{"formula": "hexagonal Ca2YNi6Zn9", "sg": "P6/mmm", "xc": "r2SCAN meta-GGA", "main component V_zz of the EFG tensor at Ni [×10²¹ V/m²]": 3.09, "electric field gradient asymmetry η at the nickel nucleus": 0.14, "size of the Ni NMR quadrupolar coupling C_Q [MHz]": 12.1, "Ni NQR frequency ν_NQR (highest line) [MHz]": 6.07}
{"formula": "Hg2SBrCl", "sg": "C2/m", "xc": "r2SCAN+rVV10", "main component V_zz of the EFG tensor at S [×10²¹ V/m²]": -11.1, "electric field gradient asymmetry η at the sulfur nucleus": 0.08, "size of the S NMR quadrupolar coupling C_Q [MHz]": 18.6, "S NQR frequency ν_NQR (highest line) [MHz]": 9.29, "main component V_zz of the EFG tensor at Br [×10²¹ V/m²]": 42.4, "electric field gradient asymmetry η at the bromine nucleus": 0.13}
{"formula": "tetragonal ZnP4", "sg": "P4_12_12", "xc": "r2SCAN meta-GGA", "main component V_zz of the EFG tensor at Zn [×10²¹ V/m²]": 5.95, "electric field gradient asymmetry η at the zinc nucleus": 0.04, "size of the Zn NMR quadrupolar coupling C_Q [MHz]": 17.6, "Zn NQR frequency ν_NQR (highest line) [MHz]": 5.27}
{"formula": "triclinic C8H8Br2N2OSTe", "sg": "P-1", "xc": "r2SCAN+rVV10", "main component V_zz of the EFG tensor at O [×10²¹ V/m²]": 16.5, "electric field gradient asymmetry η at the oxygen nucleus": 0.24, "size of the O NMR quadrupolar coupling C_Q [MHz]": 10.2, "O NQR frequency ν_NQR (highest line) [MHz]": 3.03, "main component V_zz of the EFG tensor at Te [×10²¹ V/m²]": 69.4, "electric field gradient asymmetry η at the tellurium nucleus": 0.72}